Computed values

AlGa2Pt2 (P3m1)
functional: r2SCAN+rVV10
cell volume (5 atoms): 80.10 Å³
volume per atom: 16.02 Å³

N5Ti2W3 (Ama2)
functional: r2SCAN meta-GGA
conventional cell volume: 393.6 Å³
number of formula units Z: 4

C16H11AgN4O3 (P-1)
functional: r2SCAN+rVV10
volume of the conventional unit cell (Z = 2): 744.1 Å³

Cu3Sn (P-6m2)
functional: DFT (PBE)
remark: doubtful: it relaxed to a cell whose proportions differ from the given one's by over 8%
unit cell volume: 63.15 Å³
number of formula units Z: 1

Ni2RhRu7 (P3m1)
functional: DFT (PBEsol)
unit cell volume (Z = 1): 128.6 Å³
volume per atom: 12.86 Å³

Ac3Al5O14Sn (P321)
functional: r2SCAN meta-GGA
unit cell volume: 307.3 Å³
number of atoms in the cell: 23
volume per atom: 13.36 Å³

Cd4Se7TeZn4 (Pmm2)
functional: PET-OMat-S (machine-learned potential)
unit-cell volume (16 atoms): 437.9 Å³

CuRuTi2 (P4/mmm)
functional: PET-OMat-S (machine-learned potential)
conventional cell volume (12 atoms): 175.2 Å³
volume per atom: 14.60 Å³

eta-Cu2In
functional: r2SCAN meta-GGA
unit cell volume (6 atoms): 89.46 Å³

In2S3 (R-3c)
functional: DFT (PBEsol)
cell volume (hexagonal axes, 30 atoms): 657.2 Å³

LiLuO2 (I41/amd)
functional: r2SCAN meta-GGA
conventional cell volume (16 atoms): 189.3 Å³

MgCd3Te4 (P-43m)
functional: r2SCAN+rVV10
conventional cell volume: 274.2 Å³
number of formula units Z: 1

L12 MnPt3
functional: DFT (PBEsol)
conventional cell volume: 57.92 Å³
number of atoms in the cell: 4

Ni3Cu3Sn2 (R-3m)
functional: DFT (PBE)
unit cell volume (hexagonal axes): 329.7 Å³
number of atoms in the cell: 24

As4Pb2SiSn (I-4)
functional: MS0
unit cell volume: 444.3 Å³
number of atoms in the cell: 16

η-AuSn4 (Ccce)
functional: r2SCAN meta-GGA
unit cell volume (20 atoms): 509.8 Å³

wurtzite GaN (P63mc)
functional: GFN1-xTB (tight binding)
cell volume V: 51.82 Å³
number of atoms in the cell: 4

TmNi2B2C (I4/mmm)
functional: LAK
volume of the unit cell (12 atoms): 129.7 Å³
volume per atom: 10.81 Å³

zinc-blende MgS
functional: r2SCAN meta-GGA
unit cell volume (8 atoms): 182.1 Å³
volume per atom: 22.76 Å³

β-Ga2O3 (C2/m)
functional: CHGNet 0.3.0 (machine-learned potential)
unit cell volume: 219.1 Å³
number of formula units Z: 4
volume per atom: 10.96 Å³

Al3AuCoHf3Pd (P-6)
functional: PET-OMat-S (machine-learned potential)
unit cell volume: 155.0 Å³
number of formula units Z: 1
volume per atom: 17.22 Å³

Sc3Os2Al (P4/mmm)
functional: r2SCAN meta-GGA
conventional cell volume (Z = 1): 104.7 Å³

Mg5In (R32)
functional: DFT (PBEsol)
unit-cell volume (hexagonal axes): 402.8 Å³
number of atoms in the cell: 18
volume per atom: 22.38 Å³

FeO6Pb2Ta (Pmna)
functional: DFT (PBEsol)
remark: not the ground state
volume of the conventional unit cell: 251.9 Å³
number of formula units Z: 2